First-principles data

According to DFT (r2SCAN), a neutral C-site vacancy (V_{C}) in orthorhombic SnSi3C2Ge2 (#42) (32-atom cell) has an average outward relaxation of the first-neighbor shell around the defect of -0.219 Å.

According to r2SCAN+rVV10, NiTa4Te4 (Pbam) has a volumetric mass density of 9.28 g/cm³.

According to DFT (r2SCAN), orthorhombic Y6AgGa2 (#71) has a number of 4d electrons per yttrium atom in filled states of 2.0, a DOS-weighted average of E − EF over occupied Y 4d states of -1.22 eV, a number of 4d electrons per silver atom in filled states of 9.7, a DOS-weighted average of E − EF over occupied Ag 4d states of -4.83 eV, a number of 4s electrons per gallium atom in filled states of 1.1 and a DOS-weighted average of E − EF over occupied Ga 4s states of -6.27 eV.

At the hybrid DFT (HSE06) level, orthorhombic TlIn2IO8 (#65) shows a calculated direct gap Eg^dir of 1.87 eV, a calculated SOC-corrected band gap of 1.60 eV and a calculated minimum direct band gap with spin-orbit coupling of 1.88 eV.

According to r2SCAN shifted to the HSE06 gap, Na3Mn2TaS6 (C2/m) has a n(589 nm) at 45° from the a axis of 2.91, a refractive index for 589 nm light polarised parallel to the b-axis of 3.46 and a n at 589 nm along the indicatrix axis 27° from the crystallographic c axis of 3.08.

At the DFT (r2SCAN) level, orthorhombic K2SO4 (sulfate of potash) (#62) shows a mh* along b of 7.1 mₑ, a hole effective mass along the a axis of 7.5 mₑ and a hole effective mass along c of 12 mₑ.

At the DFT (r2SCAN) level, cubic MgAu4Cd3 (#229) shows an RMS Fermi velocity vF,rms of 14.58 10⁵ m/s.

At the r2SCAN with HSE06 band edges level, substitutional Nb on the Ti site (Nb_{Ti}) in monoclinic In2Ti2O7 (#12) (remark: further charges may be stable) shows a ZPL (h⁺ capture at q = 0) of 3.99 eV, a Franck-Condon shift dFC for capture of a hole by a center of charge 0 of 0.69 eV, an avg. phonon energy (h⁺ capture at q = 0) of 90 meV, a lower bound on the Huang–Rhys factor S for hole capture in charge state 0 of 7.6, a classical nonradiative hole-trapping barrier (defect charge 0 before capture) of 3.97 eV and an emission maximum assuming radiative hole capture by a center of charge 0 of 3.31 eV.